First-principles data

* Hf2ZrC3 (space group C2/m): DFT-r2SCAN volume of the conventional unit cell (24 atoms) 303.6 Å³, volume per atom 12.65 Å³
* AlCo3Nb20Pt6 (space group Pm, no. 6): DFT-r2SCAN cell volume V 496.2 Å³, number of atoms in the cell 30, volume per atom 16.54 Å³